Computed values

trigonal Pt₂Ta₂Se₅Te₃ (space group P3m1) by r²SCAN+rVV10 -> c33 29.53 GPa, c44 13.62 GPa, Hill-averaged Poisson ratio 0.247
rock-salt YbS by HSEsol -> c33 157 GPa, c44 37.4 GPa, c66 37.4 GPa
trigonal Ag₂SbGaO₄ (space group P3̄m1) by PBEsol -> c33 365.1 GPa, c44 13.28 GPa, Hill-averaged Poisson ratio 0.383, longitudinal sound speed in the polycrystalline material 4.643 km s⁻¹, polycrystalline transverse sound velocity 2.019 km s⁻¹, Debye temperature from elastic constants 282.1 K
tetragonal Bi₂O₂Te (space group I4/mmm) by PBEsol -> c33 103.6 GPa, c44 32.19 GPa, Hill-averaged Poisson ratio 0.295, longitudinal sound speed in the polycrystalline material 3.687 km s⁻¹, polycrystalline transverse sound velocity 1.988 km s⁻¹, Debye temperature from elastic constants 243.9 K